Holes in zinc-blende cadmium selenide (space group F-43m, no. 216) was studied in r²SCAN with spin–orbit coupling (remark: The undoped crystal's own electrons and holes change the coefficient by 10 μV/K or more up to 10¹⁸ per cm³ at 900 K, and the second set's often at heavier doping and lower temperature too. Those values hang on the gap, and on giving electrons and holes the same relaxation time. r2SCAN usually makes a gap too narrow. HSE06 gives these bands a gap of 1.39 eV), where its Seebeck coefficient at 300 K (doping 1e+18 per cm³) equals 508 μV/K, its Seebeck coefficient at 300 K (doping 1e+19 per cm³) equals 312 μV/K, its Seebeck coefficient at 300 K (doping 1e+20 per cm³) equals 138 μV/K and its Seebeck coefficient at 300 K (doping 1e+21 per cm³) equals 49 μV/K.
Holes in Nb2Ba2O7 (space group C2/m, no. 12) was studied in r²SCAN with spin–orbit coupling, where its Seebeck coefficient at 300 K (doping 1e+18 per cm³) equals 689 μV/K, its Seebeck coefficient at 300 K (doping 1e+19 per cm³) equals 491 μV/K, its Seebeck coefficient at 300 K (doping 1e+20 per cm³) equals 295 μV/K and its Seebeck coefficient at 300 K (doping 1e+21 per cm³) equals 114 μV/K.
Holes in GaLi5S4 (space group P21/m, no. 11) was studied in HSE06 with spin–orbit coupling, where its Seebeck coefficient at 300 K (doping 1e+18 per cm³) equals 516 μV/K, its Seebeck coefficient at 300 K (doping 1e+19 per cm³) equals 320 μV/K, its Seebeck coefficient at 300 K (doping 1e+20 per cm³) equals 140 μV/K and its Seebeck coefficient at 300 K (doping 1e+21 per cm³) equals 44 μV/K.
Electrons in ScCuCaSe3 (space group P21/m, no. 11) was studied in r²SCAN with spin–orbit coupling (remark: The undoped crystal's own electrons and holes change the coefficient by 10 μV/K or more up to 10¹⁸ per cm³ at 600 K and up to 10¹⁹ at 900 K, and the second set's often at heavier doping and lower temperature too. Those values hang on the gap, and on giving electrons and holes the same relaxation time. r2SCAN usually makes a gap too narrow. HSE06 gives these bands a gap of 1.21 eV), where its Seebeck coefficient at 300 K (doping 1e+18 per cm³) equals -490 μV/K, its Seebeck coefficient at 300 K (doping 1e+19 per cm³) equals -294 μV/K, its Seebeck coefficient at 300 K (doping 1e+20 per cm³) equals -112 μV/K and its Seebeck coefficient at 300 K (doping 1e+21 per cm³) equals -22 μV/K.
Holes in Cs2Hg3Ge2S8 (space group P-1) was studied in HSE06 with spin–orbit coupling, where its Seebeck coefficient at 300 K (doping 1e+18 per cm³) equals 635 μV/K, its Seebeck coefficient at 300 K (doping 1e+19 per cm³) equals 438 μV/K, its Seebeck coefficient at 300 K (doping 1e+20 per cm³) equals 252 μV/K and its Seebeck coefficient at 300 K (doping 1e+21 per cm³) equals 101 μV/K.
Within HSE06 with spin–orbit coupling, holes in NaPO3NH3 (monosodium phosphoramidate) (space group P63, no. 173) (remark: The holes are so heavy that they may hop rather than move in bands, which the calculation assumes) is found to have a Seebeck coefficient at 300 K (doping 1e+18 per cm³) of 786 μV/K, a Seebeck coefficient at 300 K (doping 1e+19 per cm³) of 588 μV/K, a Seebeck coefficient at 300 K (doping 1e+20 per cm³) of 390 μV/K and a Seebeck coefficient at 300 K (doping 1e+21 per cm³) of 193 μV/K.
Within r²SCAN with spin–orbit coupling, electrons in HgAg2GeO4 (space group Fmm2, no. 42) (remark: The undoped crystal's own electrons and holes change the coefficient by 10 μV/K or more up to 10¹⁹ per cm³ at 300 K, up to 10²⁰ at 600 K and up to 10²⁰ at 900 K, and the second set's often at heavier doping and lower temperature too. Those values hang on the overlap, and on giving electrons and holes the same relaxation time. r2SCAN can close a real gap. HSE06 gives these bands a gap of 0.81 eV) is found to have a Seebeck coefficient at 300 K (doping 1e+18 per cm³) of -20 μV/K, a Seebeck coefficient at 300 K (doping 1e+19 per cm³) of -24 μV/K and a Seebeck coefficient at 300 K (doping 1e+20 per cm³) of -37 μV/K.
Holes in CdTl2GeTe4 (space group I-42m, no. 121) was studied in r²SCAN with spin–orbit coupling (remark: The undoped crystal's own electrons and holes change the coefficient by 10 μV/K or more up to 10¹⁹ per cm³ at 600 K and up to 10¹⁹ at 900 K, and the second set's often at heavier doping and lower temperature too. Those values, of which some even have their sign reversed, hang on the gap, and on giving electrons and holes the same relaxation time. r2SCAN usually makes a gap too narrow. HSE06 gives these bands a gap of 0.59 eV), where its Seebeck coefficient at 300 K (doping 1e+18 per cm³) equals 428 μV/K, its Seebeck coefficient at 300 K (doping 1e+19 per cm³) equals 234 μV/K, its Seebeck coefficient at 300 K (doping 1e+20 per cm³) equals 77 μV/K and its Seebeck coefficient at 300 K (doping 1e+21 per cm³) equals 39 μV/K.
Within r²SCAN with spin–orbit coupling, electrons in K2NiF4-type ZrBa2S4 (remark: The undoped crystal's own electrons and holes change the coefficient by 10 μV/K or more up to 10¹⁸ per cm³ at 900 K, and the second set's often at heavier doping and lower temperature too. Those values hang on the gap, and on giving electrons and holes the same relaxation time. r2SCAN usually makes a gap too narrow. HSE06 gives these bands a gap of 1.35 eV) is found to have a Seebeck coefficient at 300 K (doping 1e+18 per cm³) of -452 μV/K, a Seebeck coefficient at 300 K (doping 1e+19 per cm³) of -254 μV/K and a Seebeck coefficient at 300 K (doping 1e+20 per cm³) of -71 μV/K.
Within r²SCAN with spin–orbit coupling, holes in CaBa2O3 (space group P-3m1, no. 164) is found to have a Seebeck coefficient at 300 K (doping 1e+18 per cm³) of 746 μV/K, a Seebeck coefficient at 300 K (doping 1e+19 per cm³) of 548 μV/K, a Seebeck coefficient at 300 K (doping 1e+20 per cm³) of 352 μV/K and a Seebeck coefficient at 300 K (doping 1e+21 per cm³) of 170 μV/K.
Within r²SCAN with spin–orbit coupling, electrons in HoD3-type thulium trihydride (remark: The undoped crystal's own electrons and holes change the coefficient by 10 μV/K or more up to 10¹⁹ per cm³ at 300 K, up to 10²⁰ at 600 K and up to 10²⁰ at 900 K, and the second set's often at heavier doping and lower temperature too. Those values, of which some even have their sign reversed, hang on the gap, and on giving electrons and holes the same relaxation time. r2SCAN can close a real gap. In the DFT code and without spin-orbit coupling, HSE06 gives these bands a gap of 0.12 eV) is found to have a Seebeck coefficient at 300 K (doping 1e+18 per cm³) of 3 μV/K, a Seebeck coefficient at 300 K (doping 1e+19 per cm³) of -13 μV/K and a Seebeck coefficient at 300 K (doping 1e+20 per cm³) of -49 μV/K.
Within r²SCAN with spin–orbit coupling, holes in Sn3PbTe4 (space group Pm-3m, no. 221) (remark: The undoped crystal's own electrons and holes change the coefficient by 10 μV/K or more up to 10¹⁹ per cm³ at 300 K, up to 10¹⁹ at 600 K and up to 10²⁰ at 900 K, and the second set's often at heavier doping and lower temperature too. Those values hang on the overlap, and on giving electrons and holes the same relaxation time. r2SCAN can close a real gap. HSE06 gives these bands no gap) is found to have a Seebeck coefficient at 300 K (doping 1e+18 per cm³) of 5 μV/K, a Seebeck coefficient at 300 K (doping 1e+19 per cm³) of 50 μV/K, a Seebeck coefficient at 300 K (doping 1e+20 per cm³) of 81 μV/K and a Seebeck coefficient at 300 K (doping 1e+21 per cm³) of 36 μV/K.